Computed values

crystal; space group; functional; remark; result
CuInSiTe4; I-4; r2SCAN+SOC; The undoped crystal's own electrons and holes change the coefficient by 10 μV/K or more up to 10¹⁸ per cm³ at 900 K, and the second set's often at heavier doping and lower temperature too. Those values hang on the gap, and on giving electrons and holes the same relaxation time. r2SCAN usually makes a gap too narrow. HSE06 gives these bands a gap of 1.51 eV; "intrinsic conductivity per unit relaxation time (σ/τ) at T = 600 K 0.00016 ×10¹⁸ per Ω m s; intrinsic conductivity per unit relaxation time (σ/τ) at T = 900 K 0.011 ×10¹⁸ per Ω m s"
tetragonal strontium silver fluoride SrAg2F8; I422; r2SCAN+SOC; -; "ratio of a-axis electrical conductivity to relaxation time at 900 K without doping 6.1e-05 ×10¹⁸ per Ω m s; σcc/τ at zero doping and T = 900 K 3.5e-05 ×10¹⁸ per Ω m s"